According to PBE+D3, β-brass (CuZn) has a cell volume (2 atoms) of 24.66 Å³.